Calculated properties

Compound & Symmetry & Theory & Bulk modulus B$_{0}$ [GPa] \\
\hline
GdMgAu & P-62m & r2SCAN & 73 \\
MnPt$_{5}$Au$_{2}$ & I4/mmm, No. 139 & r2SCAN & 212 \\
La2GaAl2Ge & P-6m2 & PET-OMat-S (machine-learned potential) & 67 \\
RaPbTeO$_{6}$ & P312, No. 149 & PBEsol & 79 \\